Computed values

r²SCAN gives NbSrN2 (space group P4/nmm) a total spin moment of 0.00 μB per formula unit.

r²SCAN gives PbCo2Zr2 (space group P4/mbm) a net moment per formula unit of 0.00 μB.

HISS predicts that GaZnMn (space group P4/nmm) (remark: other calculations of this phase find no net moment) has a magnetic moment of 4.05 μB/formula unit.

r²SCAN predicts that ZrLu2O5 (space group Cmcm) has a magnetic moment of 0.00 μB per formula unit.